First-principles data

a-ZrSiOxNy (Zr:Si = 76:24, O:N = 68:32) / r²SCAN+rVV10 (remark: a learned potential made the glass) / mass density: 4.993 g cm⁻³ / Young's modulus of elasticity: 139.701 GPa / average cation coordination number: 5.719 / bond length averaged over all bonds: 2.080 Å / ΔE_form: -2.816 eV atom⁻¹
Cu2RuO6 (P321) / DFT (r2SCAN) / ρ: 6.11 g cm⁻³ / energy relative to the most stable decomposition products: 110 meV/atom / E_coh per atom: 4.11 eV atom⁻¹ / DOS at the Fermi level: 0.40 per eV per atom
monoclinic Ba2LaSbO6 (C2/m) / DFT (r2SCAN) / ρ: 6.49 g cm⁻³
YSeF (R-3m) / r²SCAN+rVV10 / ρ: 4.93 g cm⁻³ / E_coh per atom: 5.84 eV atom⁻¹
a-As25Sb14Se61 / r²SCAN+rVV10 (remark: a learned potential made the glass) / mass density: 4.67 g cm⁻³
hexagonal AgRhO2 (P6_3/mmc) / DFT (r2SCAN) / ρ: 7.886 g cm⁻³ / ⟨dNN⟩: 2.059 Å / a-axis lattice constant: 3.079 Å / mean bond length between the Ag site and its 2 nearest neighbours: 2.101 Å
monoclinic Ga4O5F2 (C2/m) / rev-vdW-DF2 / ρ: 5.48 g cm⁻³
orthorhombic In3Ga3NSb5 (Pmm2) / DFT (r2SCAN) / ρ: 6.678 g cm⁻³ / ⟨dNN⟩: 2.667 Å / a-axis lattice constant: 4.363 Å / b: 5.684 Å / lattice parameter c: 11.80 Å / mean bond length between the N site and its 6 nearest neighbours: 2.715 Å